DFT results

Na<sub>2</sub>PbPuF<sub>8</sub> [Pmmm] was studied in r2SCAN, where its unit cell volume (Z = 1) equals 176.9 Å³.

C<sub>3</sub>O<sub>6</sub>N<sub>8</sub> [P2<sub>1</sub>2<sub>1</sub>2] was studied in r²SCAN+D4, where its unit cell volume (68 atoms) equals 830.3 Å³.

Within PBEsol, HfMoN<sub>2</sub> [P-6m2] is found to have a unit cell volume (Z = 1) of 42.90 Å³.

Li<sub>3</sub>PdHF<sub>2</sub> [R3m] was studied in r2SCAN, where its unit cell volume (hexagonal axes, Z = 3) equals 194.0 Å³.

GeWS<sub>2</sub>Se<sub>2</sub> [Cm] was studied in rVV10, where its unit cell volume equals 271.6 Å³ and its number of atoms in the cell equals 12.

antifluorite dipotassium hexabromorhenate [Fm-3m] was studied in r2SCAN (remark: not the ground state), where its unit cell volume equals 1136 Å³, its number of formula units Z equals 4 and its volume per atom equals 31.57 Å³.

Within PET-OMat-S (machine-learned potential), Nb<sub>2</sub>CuAl<sub>3</sub> [P6<sub>3</sub>/mmc] is found to have a unit cell volume of 183.7 Å³, a number of atoms in the cell of 12 and a volume per atom of 15.31 Å³.

Within rev-vdW-DF2, Rh7Pt2 [C2/m] is found to have a unit cell volume of 254.9 Å³ and a number of formula units Z of 2.

Within r2SCAN, MgNi<sub>2</sub>Al [P4/mmm] is found to have a unit cell volume (4 atoms) of 50.94 Å³.

Zr<sub>6</sub>PtSb<sub>2</sub> [P-62m] was studied in r2SCAN, where its unit cell volume (9 atoms) equals 198.1 Å³.

Within r2SCAN, Zr<sub>3</sub>TaC<sub>2</sub>N<sub>2</sub> [R-3m] is found to have a unit cell volume (hexagonal axes) of 289.4 Å³ and a number of atoms in the cell of 24.

Within r²SCAN+rVV10, In2AlSb3 [P3m1] is found to have a unit cell volume (12 atoms) of 392.9 Å³.